Computed values

Q: What does r2SCAN+rVV10 give for C17H19NO2S (Cc)?
A: The electrons per atom (filled shells, N 2p) is 3.7, the band centre from the valence band top (filled shells, N 2p) is -6.69 eV, the electrons per atom (filled shells, S 3p) is 3.8 and the band centre from the valence band top (filled shells, S 3p) is -3.27 eV.

Task: estimate the r2SCAN+rVV10 result for SrNaP (P-62m).
Answer: net moment 0.00 μB/atom

Q: What does r2SCAN+rVV10 give for Sr<sub>2</sub>Ba<sub>2</sub>Sb<sub>2</sub>S (I4/mmm)?
A: The field gradient Vzz (Ba) is -10.5 ×10²¹ V/m², the field gradient's asymmetry (Ba) is 0.00, the quadrupole coupling size (Ba) is 59.7 MHz, the highest NQR line (Ba) is 29.8 MHz, the field gradient Vzz (Sr) is -11.6 ×10²¹ V/m² and the field gradient's asymmetry (Sr) is 0.16.

Task: estimate the DFT (r2SCAN) result for LaPd2SiP (I4mm).
Answer: states at the Fermi level 0.38 per eV per atom

Q: What does r2SCAN shifted to the HSE06 gap+SOC give for SrCaPbCl6 (P42nm)?
A: The refractive index at 589 nm (across c) is 1.80 and the refractive index at 589 nm (along c) is 1.84.

Q: What does DFT (r2SCAN) give for Li<sub>14</sub>P<sub>2</sub>N<sub>6</sub>O<sub>3</sub> (P-3) (+2.4% (0001) biaxial strain)?
A: The calculated band gap is 4.27 eV.

Q: What does DFT (r2SCAN) give for a self-trapped hole (STH) in ordered Hf<sub>0.5</sub>Zr<sub>0.5</sub>O<sub>2</sub> (P2<sub>1</sub>)?
A: The trapping energy is 0.58 eV, the level above valence band is 1.62 eV, the distortion energy is 1.04 eV and the hopping barrier is 0.22 eV.

Task: estimate the hybrid DFT (HSE06) result for LaMnO3 (R-3c).
Answer: calculated gap of one spin 5.25 eV

Task: estimate the r2SCAN+rVV10 result for telluronevskite (Bi<sub>3</sub>TeSe<sub>2</sub>).
Answer: sunlight absorbed by an opaque piece 47 %, daylight through a 10 nm film 12 %, width of hyperbolic range 0.00 eV and mean interband ε2 from 800 to 2500 nm 16

Q: What does DFT (r2SCAN) give for ordered K<sub>0.5</sub>Na<sub>0.5</sub>Sr<sub>2</sub>Ti<sub>2</sub>TaN<sub>6</sub> (P4/nmm)?
A: The shear modulus is 52 GPa and the Young's modulus is 135 GPa.

Q: What does r2SCAN+rVV10 give for Pr<sub>4</sub>TlTe<sub>3</sub> (I4/mmm)?
A: The density is 7.29 g/cm³, the energy above competing phases is -12 meV/atom and the states at Fermi level is 0.32 per eV per atom.

Q: What does r2SCAN+rVV10 shifted to the HSE06 gap give for C<sub>6</sub>H<sub>7</sub>NS (Pc)?
A: The refractive index at long wavelengths is 1.88, the electronic permittivity is 3.53, the refractive index at 589 nm is 1.94, the birefringence at long wavelengths is 0.385, the birefringence at 589 nm is 0.456 and the Abbe number is 18.